First-principles data

crystal, space group, functional, remark, result
TaW3, Fm-3m, RPBE, -, cell volume 265.9 Å³; number of atoms in the cell 16; volume per atom 16.62 Å³
SrAsH, P2_1/m, PBEsol, -, unit cell volume 128.2 Å³; number of atoms in the cell 6
AgPt2, Cmcm, PBEsol, doubtful: it relaxed to a cell whose proportions differ from the given one's by over 8%, volume of the unit cell (12 atoms) 184.9 Å³
Mg2PCl, P-4m2, PBE, -, cell volume V 112.7 Å³; number of atoms in the cell 4; volume per atom 28.18 Å³
calcium magnesium silicide (CaMgSi), Pnma, rev-vdW-DF2, -, volume of the unit cell 270.1 Å³; number of atoms in the cell 12
Nb2CSb MAX phase, -, BLYP, -, cell volume 136.2 Å³; number of formula units Z 2; volume per atom 17.03 Å³
Pt5Pd2Ag, Amm2, r²SCAN-L, -, unit-cell volume (Z = 2) 253.3 Å³; volume per atom 15.83 Å³
ordered Au2Te0.5Se2.5, I4/m, SevenNet-l3i5 (machine-learned potential), -, cell volume (20 atoms) 463.0 Å³